Computed values

Calculations on Li4MoO5 (P-1) (at 300 K) with r2SCAN yield a κL along a in a single 100 nm grain of 2.6 W/m·K, a b-axis lattice thermal conductivity of a single 100 nm grain of 2.1 W/m·K and a c-axis κph within one 100 nm crystallite of 2.3 W/m·K.
Calculations on CrGaPt2O8 (Cmmm, orthorhombic) (at 600 K) with r2SCAN (remark: metallic, and in good metals electrons carry most of the heat; the lattice part leaves out scattering by electrons, so may be too high) yield a κL along a in a single 100 nm grain of 7.8 W/m·K, a b-axis lattice thermal conductivity of a single 100 nm grain of 6.1 W/m·K and a c-axis κph within one 100 nm crystallite of 15 W/m·K.